DFT results

When ordered Ba₀.₅Sr₀.₅F₂ in P4/mmm, no. 123 is calculated with DFT (PBE), the energy of mixing from SrF2 and BaF2 in the Fm-3m structure is 17.26 meV/atom.